Simulation summary

TaFeAgO6 [P312] was studied in PBEsol, where its volume of the conventional unit cell equals 100.7 Å³ and its number of atoms in the cell equals 9.

Within r2SCAN+U, Ni-diopside (CaNiSi2O6) is found to have a unit-cell volume (40 atoms) of 437.2 Å³.

silver germanide (Ag3Ge) [Pm-3m] was studied in PET-OMat-S (machine-learned potential), where its cell volume equals 71.71 Å³ and its number of formula units Z equals 1.

barium silver phosphide (BaAgP) [P63/mmc] was studied in r2SCAN, where its cell volume equals 157.0 Å³ and its number of formula units Z equals 2.

Cr3Si [Pm-3n] was studied in r2SCAN, where its unit cell volume equals 89.46 Å³, its number of atoms in the cell equals 8 and its volume per atom equals 11.18 Å³.

Cd7Al intermetallic [P4/mmm] was studied in PBE, where its volume of the unit cell equals 172.0 Å³, its number of formula units Z equals 1 and its volume per atom equals 21.51 Å³.

Ni3Sn2In intermetallic [Cmcm] was studied in PBEsol, where its cell volume (Z = 4) equals 404.0 Å³.

SnGe2SSeTe [Cm] was studied in MACE-MPA-0 (machine-learned potential), where its unit-cell volume equals 639.7 Å³ and its number of formula units Z equals 4.

Within r2SCAN, YMgGa3 intermetallic [Cmcm] is found to have a unit cell volume of 410.6 Å³, a number of formula units Z of 4 and a volume per atom of 20.53 Å³.

Ca4RhPt intermetallic [C2/c] was studied in r2SCAN, where its unit cell volume (Z = 4) equals 645.4 Å³.

Within r2SCAN, yttrium zirconium nitride (YZrN2) [P4/mmm] is found to have a unit-cell volume of 52.75 Å³, a number of atoms in the cell of 4 and a volume per atom of 13.19 Å³.

Within PET-MAD-S 1.6+D3(BJ) (machine-learned potential), platinum niobium sulfide (Pt3Nb2S8) [P-3m1] is found to have a volume of the conventional unit cell of 307.2 Å³ and a number of formula units Z of 1.